According to r2SCAN+rVV10, CsAl(NH2)4 (P4/n) has a rms displacement at 298 K (Cs, c) of 0.177 Å, a rms displacement at 298 K (Cs, perpendicular to c) of 0.148 Å, a rms displacement at 298 K (Al, c) of 0.126 Å, a rms displacement at 298 K (Al, perpendicular to c) of 0.121 Å, a rms displacement at 298 K (N, c) of 0.153 Å and a rms displacement at 298 K (N, perpendicular to c) of 0.172 Å.